Simulation summary

Task: estimate the r²SCAN+rVV10 with HSE06 band edges result for the trigonal Ni$_{2}$In$_{3}$(01$\bar{1}$1)/tetragonal tellurium dioxide (101) interface (remark: this method failed a lab check: a barrier's change between two metals on one substrate).
Answer: Schottky barrier Φ$_{n}$ 1.99 eV and Schottky barrier Φ$_{p}$ 2.14 eV